Calculated properties

Sr3MoO6 in P21/c, La on Sr's site, site 2a at 0 0 0, in the growth that favours it most | r2SCAN with HSE06 band edges (remark: further charges may be stable; Its formation energy is below zero at every Fermi level, so either the crystal takes up this defect in bulk, or a competing phase that would limit it isn't listed) | formation energy with the Fermi level at midgap -1.14 eV
ordered Cd0.125Zn0.875Se in No. 216, Se on the Zn site, 24g site at (0.0, 0.25, 0.25), under growth conditions most favorable to the defect | r2SCAN with HSE06 band edges (remark: further charges may be stable) | formation energy with the Fermi level at midgap 1.59 eV
InRbCs2P2 in No. 72, Rb vacancy, in the growth limit that most favours this defect | r2SCAN+rVV10 with HSE06 band edges | formation energy with the Fermi level at midgap 0.55 eV
Sn3SrS4 in No. 6, F substitutional on S, 1a site, fractional coordinates 0.92, 0, 0.74, growth limit where the defect forms most readily | r2SCAN+rVV10 with HSE06 band edges | formation energy with the Fermi level at midgap 1.43 eV
TiZrPb2O6 in No. 107, O vacancy, 2a site, fractional coordinates 0, 0, 0.45, growth limit where the defect forms most readily | r2SCAN with HSE06 band edges (remark: further charges may be stable) | formation energy with the Fermi level at midgap 0.42 eV
ordered In0.75Al0.25Sb in No. 215, Mg substitutional on In, in the growth limit that most favours this defect | r2SCAN+rVV10 with HSE06 band edges | formation energy with the Fermi level at midgap 0.30 eV
CrMgO4 in No. 63, H at an interstitial site, in equilibrium with the host's decomposition products | r2SCAN with HSE06 band edges | formation energy with the Fermi level at midgap 0.39 eV
Bi2Mg2Sr in No. 164, Al substitutional on Mg, in the growth limit that most favours this defect | r2SCAN+rVV10 with HSE06 band edges | formation energy with the Fermi level at midgap 0.42 eV
ordered Hg0.5Cd0.5Te in No. 31, H at an interstitial site, in the growth limit that most favours this defect | r2SCAN+rVV10 with HSE06 band edges | formation energy with the Fermi level at midgap 1.41 eV
VYO4 in No. 63, Zr substitutional on Y, in the growth limit that most favours this defect | r2SCAN with HSE06 band edges (remark: further charges may be stable) | formation energy with the Fermi level at midgap -0.28 eV
breyite (CaSiO3) in P-1, P on Si's site, site 2i at 0.27 0.77 0.98, in the growth that favours it most | r2SCAN with HSE06 band edges (remark: further charges may be stable) | formation energy with the Fermi level at midgap 0.16 eV
Lu2Ti4O11 in C2/c, Mg on Lu's site, in the growth that favours it most | r2SCAN with HSE06 band edges (remark: further charges may be stable) | formation energy with the Fermi level at midgap 0.80 eV
AgCoO2 in P63/mmc, Ag vacancy, site 2a at 0 0 0, in the growth that favours it most | r2SCAN with HSE06 band edges (remark: further charges may be stable) | formation energy with the Fermi level at midgap 0.90 eV
InBiSe3 in No. 160, Sn substitutional on In, in the growth limit that most favours this defect | r2SCAN+rVV10 with HSE06 band edges | formation energy with the Fermi level at midgap 0.20 eV
CaIn2O4 in Fd-3m, F on O's site, in the growth that favours it most | r2SCAN with HSE06 band edges | formation energy with the Fermi level at midgap -0.30 eV
Zn3Se2S in No. 9, Zn vacancy, 4a site, fractional coordinates 0.02, 0.42, 0.01, growth limit where the defect forms most readily | r2SCAN with HSE06 band edges | formation energy with the Fermi level at midgap 1.09 eV
ZnP2S6 in No. 15, H at an interstitial site, in the growth limit that most favours this defect | r2SCAN with HSE06 band edges | formation energy with the Fermi level at midgap 0.91 eV
VSr2N3 in No. 15, La substitutional on Sr, at (0.25, 0.11, 0.42), Wyckoff 8f, defect E_form minimized over allowed chemical potentials | r2SCAN with HSE06 band edges (remark: further charges may be stable) | formation energy with the Fermi level at midgap -1.17 eV
marcasite FeTe2 in No. 58, Te vacancy, in the growth limit that most favours this defect | r2SCAN with HSE06 band edges (remark: further charges may be stable) | formation energy with the Fermi level at midgap 2.52 eV
ZnCaSi2O6 clinopyroxene, F substitutional on O, at (0.14, 0.25, 0.68), Wyckoff 8f, defect E_form minimized over allowed chemical potentials | r2SCAN with HSE06 band edges | formation energy with the Fermi level at midgap 0.65 eV
BiAg3S3 in No. 14, Bi vacancy, in the growth limit that most favours this defect | r2SCAN with HSE06 band edges (remark: further charges may be stable) | formation energy with the Fermi level at midgap 0.97 eV
MoCu2O4 in No. 70, N substitutional on O, in the growth limit that most favours this defect | r2SCAN with HSE06 band edges | formation energy with the Fermi level at midgap 2.32 eV
AlSr3Sb3 in No. 64, C substitutional on Sb, at (0, 0.21, 0.39), Wyckoff 8f, defect E_form minimized over allowed chemical potentials | r2SCAN+rVV10 with HSE06 band edges | formation energy with the Fermi level at midgap 2.71 eV
C18H18Br2N2 in No. 14, N vacancy, in equilibrium with the host's decomposition products | r2SCAN+rVV10 with HSE06 band edges (remark: Its formation energy is below zero at every Fermi level, so either the crystal takes up this defect in bulk, or a competing phase that would limit it isn't listed) | formation energy with the Fermi level at midgap -0.46 eV